Computed values

1. Fe₃Ni₅ [No. 65]: PBEsol unit cell volume 171.1 Å³, number of formula units Z 2
2. sodium hydroxide (NaOH) [No. 4]: r²SCAN+rVV10 cell volume V 56.82 Å³, number of atoms in the cell 6
3. Si4C3Ge [I-42m]: r2SCAN conventional cell volume 200.7 Å³, number of atoms in the cell 16
4. Ba₂BiSbO₆ [No. 8]: PBEsol volume of the conventional unit cell (40 atoms) 627.7 Å³